Simulation summary

[r2SCAN meta-GGA] Nb2SnB (P63/mmc): total DOS at the Fermi energy calculated with SOC = 0.52 per eV per atom
[r2SCAN meta-GGA] Pd3 Pt4 Ti1 (I4/mmm): total DOS at the Fermi energy calculated with SOC = 0.96 per eV per atom
[r2SCAN meta-GGA] O9 Ra3 Re2 (R-3m): total DOS at the Fermi energy calculated with SOC = 0.27 per eV per atom
[r2SCAN meta-GGA] LaYIr2Ga4 (Amm2): total DOS at the Fermi energy calculated with SOC = 0.60 per eV per atom
[r2SCAN meta-GGA] Al4 Au1 Ge2 Sr1 (R-3m): total DOS at the Fermi energy calculated with SOC = 0.17 per eV per atom
[r2SCAN meta-GGA] Bi2 Cu2 O4 Se2 Y1 (I4/mmm): total DOS at the Fermi energy calculated with SOC = 0.21 per eV per atom
[r2SCAN meta-GGA] SrYMg2Au4 (R-3m): total DOS at the Fermi energy calculated with SOC = 0.42 per eV per atom
[r2SCAN meta-GGA] Au4 La3 Zn4 (Immm): total DOS at the Fermi energy calculated with SOC = 0.64 per eV per atom
[r2SCAN meta-GGA] Ag2Au2Bi (C2/m): total DOS at the Fermi energy calculated with SOC = 0.24 per eV per atom
[r2SCAN meta-GGA] Ni5RhPt6 (Immm): total DOS at the Fermi energy calculated with SOC = 0.92 per eV per atom, cohesive energy with SOC = 5.02 eV/atom
[r2SCAN meta-GGA] Hf9Mo4Co (P63/mmc): total DOS at the Fermi energy calculated with SOC = 0.86 per eV per atom
[r2SCAN meta-GGA] As2 Ba1 Cu4 Sb1 (P4/mmm): total DOS at the Fermi energy calculated with SOC = 0.35 per eV per atom